DFT results

Compound & Space group & Case & Theory & Remark & Result \\
\hline
SnGe₈C & Cm & - & MACE-MPA-0 (machine-learned potential) & - & shear modulus (Hill average) 31.53 GPa; Young's modulus (Hill average) 81.61 GPa; highest zone-centre vibration of the computed cell 469.3 cm⁻¹; Poisson's ratio (Hill average) 0.294; Vickers hardness (empirical estimate) 4.761 GPa; longitudinal speed of sound in a polycrystal 4.470 km/s \\
MgNi₂B₂ & I4/mmm & - & MACE-MPA-0 (machine-learned potential) & - & shear modulus (Hill average) 87.75 GPa; Young's modulus (Hill average) 224.7 GPa; elastic constant C11 266.9 GPa; elastic constant C12 144.9 GPa; elastic constant C13 111.5 GPa; elastic constant C33 266.2 GPa \\
NiZn13 & C2/m & - & MACE-MPA-0 (machine-learned potential) & - & shear modulus (Hill average) 27.88 GPa; Young's modulus (Hill average) 74.62 GPa; Poisson's ratio (Hill average) 0.338; longitudinal speed of sound in a polycrystal 3.920 km/s; transverse speed of sound in a polycrystal 1.938 km/s; elastic Debye temperature 265.5 K \\
In3Ga2AlAs6 & Pmm2 & - & PET-OMat-S (machine-learned potential) & - & shear modulus (Hill average) 30.47 GPa; Young's modulus (Hill average) 76.93 GPa; Poisson's ratio (Hill average) 0.262; Vickers hardness (empirical estimate) 4.601 GPa; longitudinal speed of sound in a polycrystal 4.348 km/s; transverse speed of sound in a polycrystal 2.468 km/s \\
LaH₂Br & R3̄m & - & PET-MAD-S 1.6+D3(BJ) (machine-learned potential) & - & shear modulus (Hill average) 21.55 GPa; Young's modulus (Hill average) 53.30 GPa; elastic constant C11 106.8 GPa; elastic constant C12 28.56 GPa; elastic constant C13 9.06 GPa; elastic constant C33 39.39 GPa \\
FeCo₂Ni₉ & P4/mmm & at 4 GPa & EAM (force field) & - & shear modulus (Hill average) 80.93 GPa; Young's modulus (Hill average) 212.8 GPa; elastic constant C11 245.9 GPa; elastic constant C12 163.6 GPa; elastic constant C13 164.7 GPa; elastic constant C33 244.5 GPa \\
RuSi & Pnma & - & PET-OMAD-S (machine-learned potential) & - & shear modulus (Hill average) 115.0 GPa; Young's modulus (Hill average) 295.4 GPa; Poisson's ratio (Hill average) 0.284; longitudinal speed of sound in a polycrystal 6.854 km/s; transverse speed of sound in a polycrystal 3.767 km/s; elastic Debye temperature 528.6 K \\
SrCa3Sn2O8 & Pm & - & MACE-MPA-0 (machine-learned potential) & - & shear modulus (Hill average) 56.29 GPa; Young's modulus (Hill average) 144.9 GPa; highest zone-centre vibration of the computed cell 572.2 cm⁻¹; energy of mixing from Ca2SnO4 and Sr2SnO4 in the Pbam structure 6.614 meV/atom; Poisson's ratio (Hill average) 0.287; longitudinal speed of sound in a polycrystal 6.218 km/s \\
BaSiOSe₂ & P2₁2₁2₁ & on the lattice of SrSiOSe2 & DFT-PBEsol & - & shear modulus (Hill average) 21.11 GPa; Young's modulus (Hill average) 55.35 GPa; Poisson's ratio (Hill average) 0.311; longitudinal speed of sound in a polycrystal 3.954 km/s; transverse speed of sound in a polycrystal 2.070 km/s \\
Sr2AuAs & R-3m & - & PET-MAD-S 1.6 (machine-learned potential) & - & shear modulus (Hill average) 18.52 GPa; Young's modulus (Hill average) 46.10 GPa; energy relative to the Fm-3m structure 26.22 meV/atom; Poisson's ratio (Hill average) 0.245; longitudinal speed of sound in a polycrystal 3.103 km/s; transverse speed of sound in a polycrystal 1.804 km/s \\
AgHgPTe4 & Pc & - & SevenNet-l3i5+D3(BJ) (machine-learned potential) & - & shear modulus (Hill average) 7.70 GPa; Young's modulus (Hill average) 21.48 GPa; Poisson's ratio (Hill average) 0.395; longitudinal speed of sound in a polycrystal 2.540 km/s; transverse speed of sound in a polycrystal 1.059 km/s; elastic Debye temperature 115.6 K \\
Fe₂Ge₈As₃P₅ & P1 & - & PET-OMat-S (machine-learned potential) & - & shear modulus (Hill average) 60.17 GPa; Young's modulus (Hill average) 145.4 GPa; highest zone-centre vibration of the computed cell 383.6 cm⁻¹; Poisson's ratio (Hill average) 0.208; longitudinal speed of sound in a polycrystal 5.536 km/s; transverse speed of sound in a polycrystal 3.361 km/s \\
CaSnN₂ & I4̄2d & - & PET-OMat-S (machine-learned potential) & doubtful: it relaxed to a cell whose proportions differ from the given one's by over 8% & shear modulus (Hill average) 34.57 GPa; Young's modulus (Hill average) 91.02 GPa; elastic constant C11 188.6 GPa; elastic constant C12 66.66 GPa; elastic constant C13 79.44 GPa; elastic constant C33 68.69 GPa \\
Li₂TlAsCl₆ & R3̄ & - & MACE-MPA-0 (machine-learned potential) & - & shear modulus (Hill average) 7.90 GPa; Young's modulus (Hill average) 20.50 GPa; elastic constant C11 39.86 GPa; elastic constant C12 13.58 GPa; elastic constant C13 8.34 GPa; elastic constant C33 20.79 GPa \\
Nb4B2SnGe & P-6m2 & - & PET-MAD-S 1.6 (machine-learned potential) & - & shear modulus (Hill average) 109.7 GPa; Young's modulus (Hill average) 267.5 GPa; elastic constant C11 276.8 GPa; elastic constant C12 74.53 GPa; elastic constant C13 120.0 GPa; elastic constant C33 244.7 GPa \\
Sr₂YAgTe₄ & P2/m & - & DFT-PBEsol & - & shear modulus (Hill average) 20.03 GPa; Young's modulus (Hill average) 52.29 GPa; Poisson's ratio (Hill average) 0.305; longitudinal speed of sound in a polycrystal 3.518 km/s; transverse speed of sound in a polycrystal 1.862 km/s \\